Simulation summary

With r2SCAN, we obtain for α-RuP4 (space group P21/c) (no spin) a ΔE_f of -0.51 eV per atom.
With r²SCAN+rVV10 fit to orders, Monte Carlo, we obtain for LiNiF3 (space group P1) (transition: Curie) a Curie temperature from exchange parameters fitted to energies of magnetic configurations of 49 K.
With isotropic Eliashberg theory in PBEsol, we obtain for CeRuRh (space group Imma) an isotropic Migdal–Eliashberg critical temperature of 1.1 K.
Calculations on B2 IrAl (space group Pm-3m) with r2SCAN yield an electron-phonon coupling strength λ of 0.098 and an electron mean free path at 300 K of 122.5 nm.
With r2SCAN, we obtain for Ca3LuGeSi5 (space group Amm2) a volume per atom of 21.0 Å³ per atom.
With r²SCAN+rVV10, we obtain for K2NiTe (space group Amm2) (non-spin-polarized) a ΔE_f of -0.47 eV per atom.
Calculations on titanium aluminide (TiAl) (space group P-3m1) (SL with (m, n) = (2, 2)) with PBEsol yield a ρ_calc of 3.789 g/cm³, a ⟨d_NN⟩ of 2.772 Å, a lattice constant a of 2.921 Å, a c-axis lattice parameter of 8.880 Å, a mean Ti–neighbor distance (12 nearest neighbors) of 2.853 Å and a mean Al–neighbor distance (12 nearest neighbors) of 2.856 Å. In experiments on TiAl (P4/mmm), the density is 3.8 g/cm³ (stoichiometric binary).
Calculations on Hf2ZrC2N (space group P3m1) with PBEsol (remark: without LO-TO splitting) yield a maximum zone-center phonon frequency (no LO-TO splitting) of 652 1/cm.